Compound, Symmetry, Case, Functional, Remark, Result, lab value
Sr2CuZn, R3m, +1.2% uniaxial strain along [11-20], r²SCAN, -, "density of states within about 0.2 eV of the Fermi level 0.667 states/eV per atom; mean Fermi velocity 5.213 10⁵ m/s; energy relative to the unstrained cell 0.356 meV/atom; uniaxial stress, positive in tension 0.263 GPa", -
tetragonal RuSn₂, "I4/mcm, no. 140", "biaxially strained by +2% in the (110) plane, cell otherwise fixed", HISS, -, "density of states within about 0.2 eV of the Fermi level 0.441 states/eV per atom; energy relative to the unstrained cell 15.64 meV/atom; mean in-plane stress, positive in tension 6.271 GPa", -
tetragonal ZrNbC₂, "P4/mmm, no. 123", keeping the TiNbC₂ lattice, r²SCAN, -, density of states within about 0.2 eV of the Fermi level 0.269 states/eV per atom; mean Fermi velocity 7.595 10⁵ m/s, -
orthorhombic carbon ditelluride, "Cmce, no. 64", under 0.5 GPa pressure, LDA, -, density of states within about 0.2 eV of the Fermi level 0.155 states/eV per atom, -
BiTeSe4, P2/m, "sheet, 2 layers", r²SCAN+D3(BJ), -, density of states within about 0.2 eV of the Fermi level 0.450 states/eV per atom, -
hexagonal Zr₂MoC₂, "P6̄m2, no. 187", -, HSE12, -, density of states within about 0.2 eV of the Fermi level 0.258 states/eV per atom, -
hexagonal discandium carbide, "P6₃/mmc, no. 194", -, MS-B86bl, -, density of states within about 0.2 eV of the Fermi level 0.609 states/eV per atom; energy relative to the R-3m structure 59.06 meV/atom, -
Co3Ni3Ge2Si2, Cm, -, vdW-DF3-opt1, -, density of states within about 0.2 eV of the Fermi level 0.752 states/eV per atom, -
tetragonal Pd₂AuZn₃, "P4/mmm, no. 123", -, WC, -, density of states within about 0.2 eV of the Fermi level 0.270 states/eV per atom, -
monoclinic AuZn₅, "P2₁/m, no. 11", "(100) surface plane, 7.7 Å thick film", HSE06, -, density of states within about 0.2 eV of the Fermi level 0.307 states/eV per atom, -
Ag5Zn3, Amm2, -, r²SCAN, -, density of states within about 0.2 eV of the Fermi level 0.260 states/eV per atom, -
tetragonal RuCoCu₂, "P4/mmm, no. 123", "(110) surface plane, 8.8 Å thick film", GGA-PBEsol, -, density of states within about 0.2 eV of the Fermi level 1.247 states/eV per atom; spin polarisation near the Fermi level -18.15 %; largest spin moment on one atom 1.826 μB, -
AlB3P4, R3m, -, LDA, -, density of states within about 0.2 eV of the Fermi level 0.123 states/eV per atom, -
cubic AgSn₂, "Fm3̄m, no. 225", under biaxial strain of -0.8% in the (111) plane, HSEsol, doubtful, density of states within about 0.2 eV of the Fermi level 0.471 states/eV per atom; mean Fermi velocity 11.39 10⁵ m/s, -
Ag₂SnSe₃, -, "(010)-oriented film, ~13 Å thick ({110} of the parent cubic lattice), outermost Se replaced by Te", BEEF-vdW, -, density of states within about 0.2 eV of the Fermi level 0.185 states/eV per atom, -
trigonal LaPtAlO₆, "P312, no. 149", under biaxial strain of -3% in the (101̄0) plane, WC, -, density of states within about 0.2 eV of the Fermi level 0.855 states/eV per atom, -
tetragonal LaCoGe₃, "I4mm, no. 107", "(100) surface plane, 6.5 Å thick film", r²SCAN, -, density of states within about 0.2 eV of the Fermi level 0.478 states/eV per atom, -
tetragonal MgLa₂NiIn, "P4/mmm, no. 123", -, r²SCAN+SOC, -, density of states within about 0.2 eV of the Fermi level 0.781 states/eV per atom, -
Mn2CoGe, F-43m, -, PBEsol+SOC, doubtful, "density of states within about 0.2 eV of the Fermi level 1.041 states/eV per atom; largest spin moment on one atom 3.131 μB; largest orbital moment on one atom, in size 0.054 μB", -
orthorhombic AlRuGa, "Pmmm, no. 47", -, LAK, -, density of states within about 0.2 eV of the Fermi level 0.343 states/eV per atom; mean Fermi velocity 8.372 10⁵ m/s, -
tetragonal AgCd, "P4/mmm, no. 123", -, r²SCAN, -, "density of states within about 0.2 eV of the Fermi level 0.251 states/eV per atom; mean Fermi velocity 15.57 10⁵ m/s; Drude plasma energy (mean over directions) 9.257 eV; Drude plasma energy (in the basal plane) 9.239 eV; Drude plasma energy (along c) 9.295 eV; resistivity times mean free path, ρλ (mean over directions) 8.928 10⁻¹⁶ Ω m²", -
YNbN2, R-3m, -, BLYP, -, density of states within about 0.2 eV of the Fermi level 0.410 states/eV per atom; mean Fermi velocity 4.829 10⁵ m/s, -
cubic Pd₂P, "Fm3̄m, no. 225", "(111) surface plane, 13.0 Å thick film", r²SCAN+D3(BJ)-ATM, doubtful, density of states within about 0.2 eV of the Fermi level 0.599 states/eV per atom, -
Co4Al5Si, C2/m, "(010) surface, 4.0 Å film", HSE06, -, density of states within about 0.2 eV of the Fermi level 0.547 states/eV per atom, -
1T-vanadium(IV) selenide, -, under biaxial strain of +1.6% in the (0001) plane, HSE06+D3(BJ), -, "density of states within about 0.2 eV of the Fermi level 0.221 states/eV per atom; spin polarisation near the Fermi level 87.39 %; largest spin moment on one atom 1.308 μB; energy relative to the unstrained cell 4.300 meV/atom; mean in-plane stress, positive in tension 2.092 GPa", -
orthorhombic V₂Al, "Cmcm, no. 63", under biaxial strain of +2% in the (010) plane, AM05, -, density of states within about 0.2 eV of the Fermi level 0.982 states/eV per atom, -
trigonal TiIrCuAl₅, "P3m1, no. 156", -, HSE06, -, density of states within about 0.2 eV of the Fermi level 0.205 states/eV per atom, -
Co2FeZn, P4/mmm, -, r²SCAN+SOC, -, "density of states within about 0.2 eV of the Fermi level 0.516 states/eV per atom; largest spin moment on one atom 2.990 μB; largest orbital moment on one atom, in size 0.059 μB", -
cubic elemental silver, "Fm3̄m, no. 225", uniaxial strain ∥ [111]: +1.6%, GGA-PBEsol, -, "density of states within about 0.2 eV of the Fermi level 0.263 states/eV per atom; mean Fermi velocity 14.16 10⁵ m/s; Drude plasma energy (mean over directions) 9.160 eV; Drude plasma energy (in the basal plane) 9.181 eV; Drude plasma energy (along c) 9.119 eV; resistivity times mean free path, ρλ (mean over directions) 8.417 10⁻¹⁶ Ω m²", "unstrained Ag (Fm-3m): plasma energy 9.02 eV (Drude fit to optical data), plasma energy 9.2 eV (optical constants), plasma energy 9.01 eV"
rhombohedral HfZrAsP, "R3m, no. 160", -, PBEsol+SOC, -, density of states within about 0.2 eV of the Fermi level 0.160 states/eV per atom; mean Fermi velocity 3.454 10⁵ m/s, -
InTlBi2, I-42d, -, LDA, -, density of states within about 0.2 eV of the Fermi level 0.136 states/eV per atom, -
tetragonal Nb₅Mn₄Cu, "P4/mmm, no. 123", -, r²SCAN, -, density of states within about 0.2 eV of the Fermi level 0.422 states/eV per atom, -